rhombohedral Co1 O24 P6 W3 (R3) by r2SCAN+U → effective hole mass parallel to the ab plane 14 m_0, c-axis hole effective mass 11 m_0